DFT results

1. rhombohedral Ag6HgAl6O13 in R-3: r2SCAN unit cell volume (hexagonal axes) 1774 Å³, number of atoms in the cell 156, volume per atom 11.37 Å³
2. CaCu2AuTc4O12 in Immm: r2SCAN+U unit cell volume (40 atoms) 434.0 Å³
3. trigonal V2Nb4C3 in P-3m1: HSE06 unit cell volume 115.3 Å³, number of formula units Z 1
4. Sr3CaO4 in Pm-3m: r2SCAN+rVV10 unit cell volume 129.8 Å³, number of atoms in the cell 8, volume per atom 16.23 Å³
5. stannite Cu2CdSiTe4: r2SCAN unit cell volume (16 atoms) 448.0 Å³, volume per atom 28.00 Å³
6. Cd2GeSe4 in Aem2: PBEsol unit cell volume (28 atoms) 724.8 Å³, volume per atom 25.89 Å³
7. Ba3SnN in P21/c: r2SCANh unit cell volume 676.4 Å³, number of formula units Z 4, volume per atom 33.82 Å³
8. rhombohedral LiGeNO in R3m: r2SCAN unit cell volume (hexagonal axes, Z = 3) 128.1 Å³, volume per atom 10.68 Å³
9. rhombohedral DyPtAuIn in R-3m: PBE unit cell volume (hexagonal axes, Z = 6) 494.6 Å³
10. tetragonal Fe2Co3Al in P4/mmm: PET-OMat-S (machine-learned potential) unit cell volume 69.50 Å³, number of formula units Z 1
11. monoclinic LiAgO2 in C2/c: r2SCAN unit cell volume 185.6 Å³, number of atoms in the cell 16
12. cubic Cs8Se3 in Pm-3m: r2SCAN+rVV10 unit cell volume (Z = 1) 612.7 Å³
13. LiAlO2 in P63/mmc: PBE unit cell volume 79.95 Å³, number of formula units Z 2
14. trigonal KAgV2Te2O12 in P-3: r2SCAN+U unit cell volume (18 atoms) 247.3 Å³
15. trigonal ZnPa2O6 in P-31m: r2SCANh unit cell volume 126.3 Å³, number of formula units Z 1
16. tetragonal Hf2Zn in I4/mmm: PBEsol unit cell volume (Z = 2) 113.1 Å³, volume per atom 18.85 Å³
17. 1T-SnSSe: PBE+D3(BJ) unit cell volume (3 atoms) 71.76 Å³
18. Sc4TeSe5 in C2: PBEsol unit cell volume (20 atoms) 490.0 Å³
19. cubic bismuth dioxide: MACE-MPA-0 (machine-learned potential) unit cell volume (12 atoms) 171.0 Å³
20. orthorhombic V3B4 in Immm: r2SCAN unit cell volume (14 atoms) 118.2 Å³
21. tetragonal Sr3GeO5 in I4cm: r2SCAN unit cell volume (36 atoms) 533.2 Å³, volume per atom 14.81 Å³
22. orthorhombic CoAgAlSb in Pmn21: PET-OMat-S (machine-learned potential) unit cell volume 137.9 Å³, number of atoms in the cell 8, volume per atom 17.24 Å³
23. hexagonal AgC12 in P6/mmm: rev-vdW-DF2 unit cell volume 153.2 Å³, number of formula units Z 1, volume per atom 11.78 Å³
24. tetragonal NaInW2O8 (sodium indium tungstate) in I-4: PET-MAD-S 1.6 (machine-learned potential) unit cell volume 287.2 Å³, number of formula units Z 2
25. MnOs2B in R3m: r2SCAN unit cell volume (hexagonal axes) 145.1 Å³, number of atoms in the cell 12
26. β-TaON in P21/c: HSE06 unit cell volume 127.2 Å³, number of atoms in the cell 12
27. YRhZn4 in F-43m: r2SCAN unit cell volume 370.1 Å³, number of formula units Z 4, volume per atom 15.42 Å³
28. tetragonal AgO4I in I-42m: PET-OMAD-S+D3(BJ) (machine-learned potential) unit cell volume (12 atoms) 181.9 Å³
29. monoclinic SiSe2 (silicon diselenide) in C2: PET-OMAD-S (machine-learned potential) unit cell volume (Z = 8) 732.2 Å³
30. monoclinic MgZn3Se2STe in Pm: r2SCAN unit cell volume 193.5 Å³, number of formula units Z 1, volume per atom 24.19 Å³
31. orthorhombic SrAgGe2 in Pnma: r2SCAN unit cell volume (16 atoms) 369.1 Å³
32. trigonal Mg3Cu2ZnSi2 in P3m1: rVV10 unit cell volume 134.4 Å³, number of formula units Z 1, volume per atom 16.80 Å³